Calculated properties

Task: estimate the DFT-HSE06 result for La3BiO6 (R-3).
Answer: cell volume V (hexagonal axes) 1079 Å³, number of formula units Z 6 and volume per atom 17.99 Å³

Q: What does DFT-PBEsol give for CsKH2F4 (I422)?
A: The unit cell volume is 257.1 Å³ and the number of formula units Z is 2.

Task: estimate the DFT-PBE result for BaSrNb2O6 (P4/mmm).
Answer: unit cell volume 137.4 Å³, number of formula units Z 1 and volume per atom 13.74 Å³

Task: estimate the SevenNet-0 (machine-learned potential) result for Fe2PdPt3Ni2 (Cmmm).
Answer: unit cell volume (Z = 2) 216.4 Å³

Task: estimate the DFT (LDA) result for K2HgPbO4 (P2/m).
Answer: unit cell volume 120.1 Å³, number of formula units Z 1 and volume per atom 15.01 Å³

Task: estimate the DFT-PBEsol result for In2Al2As3Sb (R3m).
Answer: volume of the conventional unit cell (hexagonal axes) 645.3 Å³ and number of formula units Z 3

Task: estimate the DFT-r2SCAN result for Cr4Ga (I4/m).
Answer: conventional cell volume (Z = 2) 132.6 Å³

Q: What does rev-vdW-DF2 give for HgAl2Te4 (I-42m)?
A: The unit cell volume (14 atoms) is 451.4 Å³.